Simulation summary

Q: What does MS-B86bl give for YTaN₂ (P6₃/mmc)?
A: The unit cell volume is 96.71 Å³ and the number of atoms in the cell is 8.

Q: What does r²SCAN give for HfRh₂Al₅ (Cm)?
A: The unit cell volume is 249.6 Å³ and the number of atoms in the cell is 16.

Q: What does LDA give for CsLiTaNbO₆ (R3m)?
A: The unit cell volume (hexagonal axes) is 388.3 Å³ and the number of atoms in the cell is 30.

Q: What does GGA-PBEsol give for Cd₃Sn₄S₃Se₄ (R3m)?
A: The unit cell volume (hexagonal axes) is 986.4 Å³ and the number of atoms in the cell is 42.

Q: What does GGA-PBEsol give for RbHg₂AsSe (I4̄m2) (remark: doubtful)?
A: The unit cell volume (10 atoms) is 336.2 Å³.

Task: estimate the HSE result for SrAgIn (P6̄2m).
Answer: unit cell volume (Z = 3) 250.2 Å³ and volume per atom 27.80 Å³

Q: What does r²SCAN give for Nb₂InC MAX phase?
A: The unit cell volume is 126.6 Å³ and the number of formula units Z is 2.

Q: What does SCAN+rVV10 give for IrAgZnGa (F4̄3m)?
A: The unit cell volume (16 atoms) is 228.2 Å³.

Task: estimate the r²SCAN result for VAg₃ (Pm3̄m).
Answer: unit cell volume 69.21 Å³ and number of formula units Z 1

Task: estimate the r²SCAN result for Cs₃RhTl₂Pb₂ (P4/mmm).
Answer: unit cell volume (Z = 2) 773.0 Å³

Q: What does TM give for Sr₂BaPBi (P4/mmm)?
A: The unit cell volume is 199.1 Å³ and the number of atoms in the cell is 5.

Q: What does PET-MAD-S 1.6+D3(BJ) (machine-learned potential) give for InGa₂Al₂As₅ (R3m)?
A: The unit cell volume (hexagonal axes) is 707.4 Å³ and the number of formula units Z is 3.